Simulation summary

Task: estimate the r²SCAN+U result for Rb3MnF7 in P4/mbm (remark: the magnetic order is undecided).
Answer: magnetic moment 3.00 μB/formula unit